| formula | symmetry | method | average spin moment per Cr atom including induced moments [μB] | average spin moment per Ru atom including induced moments [μB] |
|---|---|---|---|---|
| RuCrLaO6 | P-1, no. 2 | DFT-r2SCAN | 1.88 | 2.74 |